r²SCAN run on SmPtGe2 [Immm] finished: states at the Fermi level per eV per atom of its element (Sm 5d) = 0.41, states at the Fermi level per eV per atom of its element (Pt 5d) = 0.16, states at the Fermi level per eV per atom of its element (Ge 4s) = 0.030, states at the Fermi level per eV per atom of its element (Ge 4p) = 0.20